When Ca₂MnNi₄As₃ (No. 115) is calculated with DFT (r2SCAN), the theoretical energy band gap is 0.00 eV.

When the Mg₃Ti₂Al₁₈ (111) surface (No. 227) (top layer Mg, then 3 Al) is calculated with DFT (r2SCAN), the electron work function is 4.13 eV.

When Fe₂Ni₂Cu (No. 12) is calculated with r²SCAN + SOC, the orbital moment μ_L of Ni for b-axis magnetisation is 0.047 μ_B and the orbital moment μ_L of Cu for b-axis magnetisation is 0.006 μ_B.

When NiPtGa₆ (No. 12) is calculated with DFT (r2SCAN), the elastic stiffness C46 is -3.7 GPa.

When CaPt₄Au (No. 216) is calculated with DFT (r2SCAN), the elastic stiffness C11 is 222 GPa, the elastic stiffness C12 is 140 GPa and the elastic stiffness C44 is 75.5 GPa.

We ran r²SCAN+U on CuMnCl₃ (No. 15) and found that its theoretical energy band gap is 3.10 eV.

We ran hybrid DFT (HSE06) on Zn2Ni3In (R-3m) (remark: doubtful: it includes the strain energy of another functional's geometry) and found that its E_form is 0.06 eV per atom.

When CsAgPdF₆ (No. 149) is calculated with r²SCAN shifted to the HSE06 gap, the ordinary index n_o at 589 nm (E ⊥ c) is 1.78 and the RI at 589 nm (along c) is 1.58.

When C₁₂H₁₂N₆O₈ (No. 14) is calculated with r²SCAN+rVV10 shifted to the HSE06 gap, the static index of refraction (electronic only) is 1.78, the electronic dielectric constant is 3.18, the 589 nm refractive index is 1.85, the long-wavelength Δn is 0.394, the refractive-index anisotropy at 589 nm is 0.477 and the V-number is 13.

When the V₅S₄ (101) surface (No. 87) (8.8 Å film) is calculated with r²SCAN+D3(BJ)-ATM, the electronic density of states near the Fermi level (within about 0.2 eV) is 0.649 states/eV per atom.

We ran DFT (r2SCAN) on Pd12In3Sb (P4/mmm) and found that its main component V_zz of the EFG tensor at Sb is 0.39 ×10²¹ V/m², its asymmetry parameter η of the Sb EFG tensor is 0.00, its unsigned quadrupole coupling constant (QCC) of Sb is 5.16 MHz and its maximum antimony nuclear quadrupole resonance (NQR) frequency is 1.55 MHz.

We ran DFT (r2SCAN) on Ta3Ni2Pt3 (Immm) and found that its unscreened plasma frequency is 4.42 eV, its root mean square (RMS) electron velocity on the Fermi surface is 3.74 ×10⁵ m/s, its λ × ρ_0 is 10.6 ×10⁻¹⁶ Ω m², its lowest Drude plasma frequency is 3.32 eV, its ω_p,max is 5.71 eV and its ρ_0λ along the best axis is 6.99 ×10⁻¹⁶ Ω m².

When a (010) film of WPt3Ni (about 14 Å thick (on the ordered crystal's own axes), with Ir for the outermost Pt) is calculated with DFT (PBEsol), the electronic density of states near the Fermi level (within about 0.2 eV) is 0.962 states/eV per atom.

When BeZn3Te4 (P3m1) is calculated with DFT (r2SCAN), the minimum optical phonon frequency ω_min at the Γ point (imaginary modes negative) is 37.22 cm^-1.

We ran DFT (r2SCAN) on Cu₂MgIn₂S₅ (No. 8) and found that its formation energy relative to the convex hull is 23 meV/atom, its cohesion energy is 3.73 eV per atom and its calculated density is 4.18 g/cm^3.

We ran r²SCAN with HSE06 band edges on a vacant yttrium site (Va_Y) in hexagonal YInO₃ (No. 185) (site 4b at 1/3 2/3 0.04, in the growth that favours it most) and found that its defect formation energy E^f for a mid-gap Fermi level is 5.84 eV.

We ran r²SCAN shifted to the HSE06 gap on NaTlCaF₆ (No. 102) and found that its optical absorption edge at 1 μm⁻¹ (direct transitions only) is 6.12 eV, its theoretical onset energy in excess of the band gap E_g is 0.41 eV, its optical absorption edge at 10 μm⁻¹ (direct transitions only) is 6.45 eV, its direct optical absorption coefficient α at λ = 589 nm is 0.00 per μm and its limiting efficiency of a 0.5-micrometre-thick solar cell based on the direct absorption spectrum is 0.0 %.

We ran DFT (r2SCAN) on Ti₂BC (No. 63) and found that its calculated density is 4.68 g/cm^3, its ΔE vs. competing phases is 34 meV/atom, its cohesion energy is 6.73 eV per atom and its Fermi-level density of states is 0.36 per eV per atom.

When PdSe (No. 131) is calculated with DFT (r2SCAN), the theoretical energy band gap is 0.00 eV. As measured, PdSe (B34, P42/m) has a band gap of 0.2 eV (polycrystal, thermal gap, n-type).

When Tl₃(SO₄)F (No. 215) is calculated with DFT (r2SCAN), the mean Bader basin volume V_Bader of Tl is 29.7 Å³, the mean Bader basin volume V_Bader of S is 3.7 Å³, the mean Bader basin volume V_Bader of O is 16.6 Å³ and the mean Bader basin volume V_Bader of F is 14.9 Å³.

When Ti₂AlC(0001) with a NbAs(101) overlayer, lattice match 2 is calculated with r²SCAN+rVV10, the ideal work of separation (W_sep) is 4.45 J/m^2, the minimum interfacial distance is 2.42 Å and the contact potential is 0.536 eV.

When Ba₃Pd₄Sb₄ (No. 47) is calculated with r²SCAN+rVV10, the elastic stiffness C11 is 87.8 GPa, the elastic stiffness C12 is 38.5 GPa, the elastic stiffness C13 is 39.4 GPa, the elastic stiffness C22 is 117 GPa, the elastic stiffness C23 is 67.9 GPa and the elastic stiffness C33 is 123 GPa.

We ran r²SCAN+rVV10 on CsBeScSe₃ (No. 63) and found that its distance between the nearest beryllium and selenium atoms is 2.23 Å, its distance between the nearest scandium and selenium atoms is 2.68 Å and its distance between the nearest cesium and selenium atoms is 3.58 Å.

We ran DFT (r2SCAN) on Ni4Zn3Al6Si (P63/mmc) and found that its E_form is -0.37 eV per atom.

When Ba₂Pt₅Ga₄ (No. 69) is calculated with DFT (r2SCAN), the imaginary part of the dielectric constant due to interband transitions at 0.5 eV is 103, the imaginary part of the dielectric constant due to interband transitions at 0.75 eV is 70, the imaginary part of the dielectric constant due to interband transitions at 1 eV is 48, the imaginary part of the dielectric constant due to interband transitions at 1.25 eV is 27, the imaginary part of the dielectric constant due to interband transitions at 1.5 eV is 20 and the imaginary part of the dielectric constant due to interband transitions at 2 eV is 11.

We ran hybrid DFT (HSE06) on MgAl₂O₄ spinel (No. 227) (+0.75% uniaxial strain along [111]) and found that its a is 8.091 Å, its calculated density is 3.568 g/cm^3, its nearest-neighbor distance averaged over all atoms is 1.921 Å, its minimum first-shell coordination distance d_min of Al is 1.915 Å, its longest Al–neighbour distance in the first coordination sphere is 1.921 Å and its mean lateral strain ε_lat is -0.145 %. Experimentally, MgAl2O4 (spinel, Fd-3m) has a = 8.086 Å (in two-phase Mg/Al oxide calcined at 1173 K, powder XRD). Experimentally, unstrained MgAl2O4 (spinel, Fd-3m) has a density of 3.58 g/cm³ (transparent ceramic).

We ran DFT (r2SCAN) on hcp Ag (No. 194) and found that its bulk elastic modulus is 103 GPa. Experimentally, Ag (Fm-3m) has a bulk modulus of 103.6 GPa (single crystal, from (C11+2C12)/3, ultrasonic).

When CoSc7Cl12 (R-3) is calculated with DFT (r2SCAN), the electron effective mass m* is 22.00 m_e.

When Rb₂NaNpSe₄ (No. 10) is calculated with hybrid DFT (HSE06), the theoretical min. direct gap is 0.99 eV.

We ran r²SCAN+U on Sr2NiFeO6 (Fm-3m) and found that its reflectance trough wavelength is 630 nm and its reflectance at the local minimum of the reflection spectrum is 21 %.

We ran DFT (r2SCAN) on KBiIrO6 (Imm2) and found that its volume per atom is 15.8 Å³ per atom.

When Sc8Cu2Au (C2/m) is calculated with DFT (r2SCAN), the DOS at E_F is 0.64 per eV per atom.